Simulation summary

Q: What does r2SCAN give for Ge2 In1 Y2 (space group P4/mbm)?
A: The cell volume V (Z = 2) is 228.1 Å³ and the volume per atom is 22.81 Å³.